First-principles data

HT-CoLiO₂, biaxially strained by +2.4% in the (0001) plane by DFT (PBEsol) → (0001) out-of-plane strain -1.560 %
fcc Ca (Fm-3m), -1% biaxial strain in the (111) plane by AM05 → in-plane ρλ product 11.16 10⁻¹⁶ Ω m², out-of-plane (c-axis) ρλ product 13.11 10⁻¹⁶ Ω m²
K$_3$P$_4$F$_3$ (P2/m, no. 10) by r²SCAN+rVV10 → mean atomic volume 18.5 Å³/atom
GaAlP$_2$ (Pm, no. 6), neutral gallium vacancy (site 3 of 3), 24-atom cell, from the pure elements by SevenNet-0+D3(BJ) (machine-learned potential) → E$_{form}$ 3.02 eV